formula; symmetry; functional; volume of the unit cell (10 atoms) [Å³]
Ag7Cu3; P4/mmm; r²SCAN; 155.5